Computed values

## defect chalcopyrite HgGa2S4 in I-4
vdW-DF-cx results
formation energy from the elements: -0.57 eV atom⁻¹

## rock-salt AgCl in Fm-3m
BEEF-vdW results
formation energy from the elements: -0.59 eV atom⁻¹
observed: formation enthalpy = -127.1 kJ/mol (chlorargyrite, 298.15 K)

## Mg2CdTe3 in Cc, monoclinic
HSE06 results
formation energy from the elements: -0.89 eV atom⁻¹

## PdZrF6 in R-3
LDA results
remark: doubtful: it includes the strain energy of another functional's geometry
formation energy from the elements: -2.81 eV atom⁻¹

## Cs2RbGdF6 in Fm-3m, cubic
r2SCAN results
formation energy from the elements: -3.51 eV atom⁻¹

## AuSbSn in R-3m, rhombohedral
PET-OMat-S (machine-learned potential) results
formation energy from the elements: -0.08 eV atom⁻¹

## Ba6PoO8 in Fm-3m, cubic
r2SCAN results
formation energy from the elements: -2.49 eV atom⁻¹

## Zr4SnC2P in P-6m2
r2SCAN results
formation energy from the elements: -1.07 eV atom⁻¹

## Ca2Ni4GeSi3 in P-4m2, tetragonal
r2SCAN results
formation energy from the elements: -0.60 eV atom⁻¹

## Ba2Ca2Sn2As3P in Cm, monoclinic
HSE06 results
formation energy from the elements: -0.95 eV atom⁻¹

## GaAl3N3As in P3m1
PBEsol results
formation energy from the elements: -0.71 eV atom⁻¹

## Pd2PtAu in R-3m, rhombohedral
r2SCAN results
formation energy from the elements: -0.04 eV atom⁻¹

## Ir3NiAu in P2/m, monoclinic, (1,1) superlattice
r2SCAN results
formation energy from the elements: 0.19 eV atom⁻¹

## CdZnTiSe4 in I-4
PET-OMat-S (machine-learned potential) results
formation energy from the elements: -0.73 eV atom⁻¹

## Sn4Se4Br in P-3m1, trigonal
r2SCAN+rVV10 results
formation energy from the elements: -0.46 eV atom⁻¹

## Ga4AlAs4N in P1, triclinic
HSE06 results
remark: doubtful: it includes the strain energy of another functional's geometry
formation energy from the elements: -0.45 eV atom⁻¹

## Tl2NiAs2O6 in P-1, triclinic
r2SCAN+U+rVV10 results
formation energy from the elements: -1.13 eV atom⁻¹

## AlCr2Te4 in Fd-3m
r2SCAN results
formation energy from the elements: -0.46 eV atom⁻¹

## Hg3Zn2CdSe3Te3 in Cm, monoclinic
TM results
remark: doubtful: it includes the strain energy of another functional's geometry
formation energy from the elements: -0.25 eV atom⁻¹

## Pt4ZnSi3 in Pm, monoclinic
r2SCAN results
formation energy from the elements: -0.70 eV atom⁻¹

## Co3SnGe2 in P6/mmm, hexagonal
r2SCAN results
formation energy from the elements: -0.06 eV atom⁻¹

## SrCaB4C4 in P4/mcc, tetragonal
LAK results
remark: doubtful: it includes the strain energy of another functional's geometry
formation energy from the elements: -0.41 eV atom⁻¹

## Sr2Cu2In in Immm
BEEF-vdW results
remark: doubtful: it includes the strain energy of another functional's geometry
formation energy from the elements: -0.23 eV atom⁻¹

## Y2Ga2Al in P4/mbm, tetragonal
r2SCAN results
formation energy from the elements: -0.71 eV atom⁻¹